| crystal | space group | functional | volume of the unit cell [Å³] | number of formula units Z |
|---|---|---|---|---|
| AlSi2Y | P-3m1, #164 | SevenNet-l3i5 (machine-learned potential) | 158.9 | 2 |